First-principles data

- Sc-Zr-In compound Sc14ZrIn (#38): r²SCAN energy above hull 74 meV/atom, cohesive energy 4.05 eV/atom, states at Fermi level 0.89 per eV per atom, unenhanced Sommerfeld coefficient 33.6 mJ/(mol K²), density 3.55 g/cm³